[r²SCAN+rVV10] C11H8AuCl2N [Cc, #9]: volume of the unit cell = 1033 Å³, number of formula units Z = 4
[r2SCAN] Mg3ZnS4 [Cmmm, #65]: volume of the unit cell = 275.1 Å³, number of atoms in the cell = 16, volume per atom = 17.20 Å³
[r2SCAN] Li2MgCl4 [Cmmm]: volume of the unit cell = 273.3 Å³, number of formula units Z = 2
[HSEsol] RbTlS [P63/mmc, #194]: volume of the unit cell (Z = 2) = 174.1 Å³
[HSE06] M'-YTaO4: volume of the unit cell = 147.1 Å³, number of atoms in the cell = 12
[r²SCAN+D3(BJ)] Sn2SSeTe2 [Pm, #6]: volume of the unit cell = 171.0 Å³, number of formula units Z = 1
[r2SCAN] Pd2Cd5Au [Cmmm, #65]: volume of the unit cell = 290.5 Å³, number of formula units Z = 2
[PBEsol] Mn2P [P63/mmc, #194] (remark: doubtful: it relaxed to a cell whose proportions differ from the given one's by over 8%): volume of the unit cell = 65.35 Å³, number of formula units Z = 2, volume per atom = 10.89 Å³
[r2SCAN] LaCuF6 [R-3m, #166]: volume of the unit cell (hexagonal axes) = 287.0 Å³, number of formula units Z = 3
[PBEsol] Ta5NbS8 [Pm, #6]: volume of the unit cell (14 atoms) = 261.3 Å³
[PBEsol] Al3As2Sb [P3m1]: volume of the unit cell (6 atoms) = 149.6 Å³
[MACE-MPA-0 (machine-learned potential)] Sc3CuGa3Ge2 [P-62m, #189]: volume of the unit cell (Z = 1) = 155.8 Å³